alpha-FeSO4 in Cmcm by r²SCAN+U → magnetic moment per formula unit 0.00 μB
rock-salt lanthanum monotelluride in Fm-3m by r²SCAN → magnetic moment per formula unit 0.00 μB
Cu2ZrTe3 in C2/m by rev-vdW-DF2 → magnetic moment per formula unit 0.00 μB
Fe4Ni5Rh4 in I4/m by r²SCAN → magnetic moment per formula unit 19.62 μB